Computed values

r²SCAN gives K<sub>4</sub>CaUSi<sub>4</sub>O<sub>14</sub> (space group No. 118) an energy above hull of 0.0 meV/atom, a cohesive energy of 5.83 eV/atom, a density of 3.48 g/cm³ and a formation energy with spin-orbit coupling of -2.951 eV/atom.